Formula  Symmetry  Case  Method  First-shell Mo bond distance (max.) [Å]  Average transverse strain [%]
MoO3  Cmcm  -0.5% uniaxial strain along [010]  r2SCAN+rVV10  1.669  0.035